DFT results

## HfZrO4 (Pc, No. 7), Y at the Hf position next to La at the Hf position (YHf–LaHf), an ordered alloy
DFT (r2SCAN) results
metastable transition level above valence band (0/-1): 0.40 eV
metastable transition level above valence band (-1/-2): 0.32 eV

## HfO2 (Pca21), F on O's site next to Y on Hf's site
hybrid DFT (HSE06) results
metastable transition level above valence band (0/-1): 5.77 eV
metastable transition level below conduction band (0/-1): 0.32 eV
metastable transition level above valence band (-1/-2): 5.50 eV
metastable transition level below conduction band (-1/-2): 0.59 eV

## alpha-quartz SiO2, interstitial Li (Li_i)
hybrid DFT (HSE06) results
metastable transition level above valence band (+1/0): 7.43 eV
metastable transition level below conduction band (+1/0): 0.35 eV

## InGaZnO4 (P2/m, No. 10), vacancy on the Zn sublattice next to Si at the Ga position (VZn–SiGa), an ordered alloy
hybrid DFT (HSE06) results
metastable transition level above valence band (+1/0): 0.92 eV
metastable transition level below conduction band (+1/0): 2.06 eV
metastable transition level above valence band (0/-1): 0.90 eV
metastable transition level below conduction band (0/-1): 2.08 eV

## bixbyite In2O3 (Ia-3, No. 206), interstitial H next to N at the O position (H_i–N_O)
DFT (r2SCAN) results
remark: N_O–H_i(+4) may not be converged
metastable transition level above valence band (+5/+4): -0.73 eV

## bixbyite Y2O3, interstitial O (O_i)
DFT (r2SCAN) results
metastable transition level above valence band (0/-1): 1.39 eV
metastable transition level above valence band (-1/-2): 1.04 eV

## cubic Sc2O3 (Ia-3), Mg on Sc's site next to Si on Sc's site
hybrid DFT (HSE06) results
metastable transition level above valence band (0/-1): 5.43 eV
metastable transition level below conduction band (0/-1): 0.27 eV
metastable transition level above valence band (-1/-2): 5.07 eV
metastable transition level below conduction band (-1/-2): 0.62 eV

## zircon-type HfSiO4, vacancy on the Si sublattice next to P at the Si position (VSi–PSi)
DFT (r2SCAN) results
remark: P_Si–v_Si(-3) may not be converged; P_Si–v_Si can rearrange into a lower defect
metastable transition level above valence band (-2/-3): 1.94 eV

## beta-Si3N4 (P63/m), C on Si's site next to Ge on Si's site
DFT (r2SCAN) results
remark: the host may rearrange around C_Si–Ge_Si(-4); some electrons of C_Si–Ge_Si(-4) may be the host's own; C_Si–Ge_Si(-4) may not be converged
metastable transition level above valence band (-3/-4): 4.14 eV

## CdTe, vacancy on the Te sublattice next to Ga at the Cd position (VTe–GaCd)
DFT (r2SCAN) results
metastable transition level above valence band (+3/+2): 0.26 eV
metastable transition level above valence band (+2/+1): 0.12 eV
metastable transition level above valence band (0/-1): 0.75 eV

## wurtzite GaN (P63mc), Sc on Ga's site next to interstitial Ga
DFT (r2SCAN) results
remark: Sc_Ga–Ga_i(+3) has rearranged away from the named sites
metastable transition level above valence band (+3/+2): 2.02 eV

## beta-Ga2O3 (C2/m), S on O's site next to Sn on Ga's site
DFT (r2SCAN) results
remark: S_O–Sn_Ga(+5) may not be converged
metastable transition level above valence band (+5/+4): 0.42 eV

## MgO (Fm-3m), N on O's site next to N on O's site
hybrid DFT (HSE06) results
metastable transition level above valence band (+2/+1): 2.40 eV
metastable transition level below conduction band (+2/+1): 4.15 eV
metastable transition level above valence band (+1/0): 2.36 eV
metastable transition level below conduction band (+1/0): 4.18 eV
metastable transition level above valence band (0/-1): 2.17 eV
metastable transition level below conduction band (0/-1): 4.37 eV